First-principles data

1. CaCdSi2N4 (I-4): PBEsol cell volume per atom 11.9 Å³ per atom
2. Ba2Pd3AgGe4 (P-4m2): r2SCAN lightness (L*) 83, CIE a* -5, b* coordinate in CIELAB colour space 21, CIE 1976 a,b chroma 22